Calculated properties

crystal & symmetry & system & method & largest eigenvalue of the κ$_l$ tensor at 300 K (HSE06 + BTE) [W/(m K)] & average lattice thermal conductivity without isotope scattering at 300 K from the Boltzmann transport equation using HSE06 [W/(m K)] & 4-phonon scattering normalised by total scattering for heat-transporting modes at 300 K (phonon Boltzmann equation, HSE06 hybrid DFT) [%] & phonon MFP at 50% of cumulative κ$_L$ at 300 K from the HSE06 Boltzmann transport equation [nm] & BTE-calculated a-axis lattice thermal conductivity κ$_L$ at T = 300 K at the HSE06 level [W/(m K)] & κ$_{ph}$,b (300 K, HSE06 BTE) [W/(m K)] \\
\hline
Hg$_4$BeSe$_5$ & #82 & temperature: 300 & HSE06 & 1.09 & 1.05 & 30.0 & 114.0 & 1.09 & 1.09 \\